Simulation summary

## Se₃Y₄Zn (I4/mmm)
r2SCAN results
Y–Zn nearest-neighbor distance: 2.86 Å
Y–Se nearest-neighbor distance: 2.89 Å

## CdF₄KTl (I4mm)
r2SCAN results
Cd–F nearest-neighbor distance: 2.19 Å
Tl–F nearest-neighbor distance: 2.46 Å
K–F nearest-neighbor distance: 2.60 Å

## Ni₃Pt₄W (I4/mmm)
r2SCAN results
Ni–Pt nearest-neighbor distance: 2.63 Å
W–Pt nearest-neighbor distance: 2.67 Å

## filled skutterudite Fe₄P₁₂Pr
r2SCAN results
Fe–P nearest-neighbor distance: 2.25 Å
Pr–P nearest-neighbor distance: 3.00 Å

## Al₅HfPd₂ (I4/mmm)
r2SCAN results
Pd–Al nearest-neighbor distance: 2.54 Å
Hf–Al nearest-neighbor distance: 2.88 Å

## K₄S₈Sc₃U (R3̄m)
r2SCAN results
Sc–S nearest-neighbor distance: 2.64 Å
U–S nearest-neighbor distance: 2.76 Å
K–S nearest-neighbor distance: 3.08 Å

## AlCu₆In (Pmm2)
r2SCAN results
Cu–Cu nearest-neighbor distance: 2.52 Å
Cu–Al nearest-neighbor distance: 2.59 Å
Cu–In nearest-neighbor distance: 2.67 Å

## molybdenum(II) chloride (Cmce)
r2SCAN+U+rVV10 results
Mo–Cl nearest-neighbor distance: 2.37 Å

## CsF₆HgRh (P312)
r2SCAN results
Rh–F nearest-neighbor distance: 1.98 Å
Hg–F nearest-neighbor distance: 2.33 Å
Cs–F nearest-neighbor distance: 2.98 Å

## Cd₂H₆Os (Fm3̄m)
r2SCAN results
Os–H nearest-neighbor distance: 1.69 Å
Cd–H nearest-neighbor distance: 2.45 Å

## CrF₄Li (P2₁/c)
r2SCAN+U results
Cr–F nearest-neighbor distance: 1.88 Å
Li–F nearest-neighbor distance: 2.01 Å

## RbK2Rh3F12 (R-3m)
r2SCAN results
Rh–F nearest-neighbor distance: 1.96 Å
K–F nearest-neighbor distance: 2.56 Å
Rb–F nearest-neighbor distance: 2.76 Å

## Au₂Ca₈Rh (C2/m)
r2SCAN results
Ca–Rh nearest-neighbor distance: 2.75 Å
Ca–Au nearest-neighbor distance: 2.98 Å

## PdPt₄Y (P6̄m2)
r2SCAN results
Pt–Pt nearest-neighbor distance: 2.64 Å
Pd–Pt nearest-neighbor distance: 2.69 Å
Y–Pd nearest-neighbor distance: 3.06 Å

## K2Pu3S6 (C2/m)
r2SCAN+rVV10 results
Pu–S nearest-neighbor distance: 2.74 Å
K–S nearest-neighbor distance: 3.21 Å

## Pt3Ga2S2 (R-3m)
r2SCAN results
Pt–S nearest-neighbor distance: 2.32 Å
Ga–S nearest-neighbor distance: 2.62 Å
Pt–Ga nearest-neighbor distance: 2.69 Å

## I₈NpPb₂Rb (P2/m)
r2SCAN+U results
Np–I nearest-neighbor distance: 3.12 Å
Pb–I nearest-neighbor distance: 3.17 Å
Rb–I nearest-neighbor distance: 3.55 Å

## Ga₂Mg₆N (Fm3̄m)
r2SCAN results
Mg–N nearest-neighbor distance: 2.11 Å
Mg–Ga nearest-neighbor distance: 3.03 Å

## YMn2B2 (C2/c)
r2SCAN results
B–B nearest-neighbor distance: 1.74 Å
Mn–B nearest-neighbor distance: 2.10 Å
Y–B nearest-neighbor distance: 2.75 Å

## Ga₃Sc₃Si (Imm2)
r2SCAN results
Ga–Si nearest-neighbor distance: 2.33 Å
Ga–Ga nearest-neighbor distance: 2.43 Å
Sc–Si nearest-neighbor distance: 2.82 Å
Sc–Ga nearest-neighbor distance: 2.83 Å

## Cs2PaI6 (Fm-3m)
r2SCAN+rVV10 results
Pa–I nearest-neighbor distance: 3.02 Å
Cs–I nearest-neighbor distance: 4.20 Å

## PdPrSn (Pnma)
r2SCAN results
Pd–Sn nearest-neighbor distance: 2.73 Å
Pr–Pd nearest-neighbor distance: 3.17 Å

## AsP₂S₃Sc₆ (C2/m)
r2SCAN results
Sc–P nearest-neighbor distance: 2.60 Å
Sc–S nearest-neighbor distance: 2.64 Å
Sc–As nearest-neighbor distance: 2.66 Å

## B₂NiO₆Pd (R3̄)
r2SCAN+U results
B–O nearest-neighbor distance: 1.37 Å
Pd–O nearest-neighbor distance: 2.01 Å
Ni–O nearest-neighbor distance: 2.06 Å

## Ba₄O₁₂RhTi₃ (P3m1)
r2SCAN results
Ti–O nearest-neighbor distance: 1.88 Å
Rh–O nearest-neighbor distance: 1.96 Å
Ba–O nearest-neighbor distance: 2.77 Å

## Ba₂PdZn₂ (C2/m)
r2SCAN results
Pd–Zn nearest-neighbor distance: 2.59 Å
Ba–Zn nearest-neighbor distance: 3.34 Å
Ba–Pd nearest-neighbor distance: 3.36 Å

## Ca₂GeNi₂Si (P4mm)
r2SCAN results
Ni–Si nearest-neighbor distance: 2.33 Å
Ni–Ge nearest-neighbor distance: 2.41 Å
Ca–Ni nearest-neighbor distance: 2.94 Å

## Cs₂F₁₂MoV₃ (R3̄m)
r2SCAN+U results
V–F nearest-neighbor distance: 2.00 Å
Mo–F nearest-neighbor distance: 2.06 Å
Cs–F nearest-neighbor distance: 3.22 Å

## Ti3NbIr (P-1)
r2SCAN results
Ti–Ir nearest-neighbor distance: 2.60 Å
Ti–Nb nearest-neighbor distance: 2.71 Å

## Cl₄CsU (C2/c)
r2SCAN+U results
U–Cl nearest-neighbor distance: 2.87 Å
Cs–Cl nearest-neighbor distance: 3.54 Å

## La₄Ru₃ (C2/m)
r2SCAN results
Ru–Ru nearest-neighbor distance: 2.60 Å
La–Ru nearest-neighbor distance: 2.69 Å

## KN₂Pu (R3̄m)
r2SCAN results
Pu–N nearest-neighbor distance: 2.27 Å
K–N nearest-neighbor distance: 2.95 Å